DFT results

Crystal  Space group  System  Functional  Remark  Formation energy E_f [eV]
Mg2Ni3B  R-3m  neutral Ni-on-Mg antisite, 24-atom cell, from the pure elements  DFT-PBEsol  -  0.71
BaAg5In  Pnma  neutral In vacancy, In-rich  DFT-r2SCAN  ends as Ag on In's site beside a vacancy of Ag  0.84
Ru2CuZn9  P4/mmm  neutral Ru-on-Zn antisite (site 3 of 4), 48-atom cell, from the pure elements  r²SCAN+SOC  doubtful: it includes the strain energy of another functional's geometry  1.35
In4Ga3P2As5  R3m, no. 160  neutral In vacancy (site 2 of 4), 42-atom supercell, elemental reference states  DFT-PBEsol  doubtful  2.72
Ag2CuPS4  I-4, no. 82  neutral Cu vacancy, Cu-rich  DFT-r2SCAN  -  0.62
Cs2ZnSnTe4  I-42m  neutral Zn vacancy, Zn-rich  DFT-r2SCAN  -  2.37
TaW3S8  Imm2, no. 44  neutral W vacancy (site 1 of 2), 24-atom supercell, elemental reference states  r²SCAN+D3(BJ)  -  6.24
Na2MgAlF7 weberite  -  neutral Na vacancy (4-fold site), 44-atom supercell, elemental reference states  SOGGA11  doubtful: it includes the strain energy of another functional's geometry  5.84
MgAl2Se4  I-4, no. 82  neutral Se self-interstitial, 56-atom supercell, elemental reference states  DFT-PBEsol  -  1.47
V6Si5  Ibam, no. 72  neutral vanadium vacancy, at (0, 0.31, 0.25), Wyckoff 8g, in the V-rich regime  DFT-r2SCAN  -  2.16
BaV6O11  Cmcm  neutral O vacancy, site 8f at 0 0.33 0.08, O-rich  r²SCAN+U  -  4.66
MgLaSn  I4/mmm  neutral Sn vacancy, 30-atom cell, from the pure elements  DFT-PBEsol  -  2.72
Ni6In2SnSb  P-6m2, no. 187  neutral Ni vacancy (next to 3 In, 5 Ni and 3 Sn), 30-atom supercell, elemental reference states  DFT-HSE06  doubtful: it includes the strain energy of another functional's geometry  0.79
Y3PtPd2Sn3  P31m, no. 157  neutral Pd-on-Y antisite, 27-atom supercell, elemental reference states  MACE-MPA-0 (machine-learned potential)  -  2.24
Ge7Si  Pm, no. 6  neutral Si vacancy (site 1 of 2), Si-rich environment, 32 atoms per supercell  DFT-r2SCAN  doubtful  2.47
Ga2Al3N5  R3m, no. 160  neutral N vacancy (site 3 of 5), 40-atom supercell, elemental reference states  DFT-PBEsol  -  3.72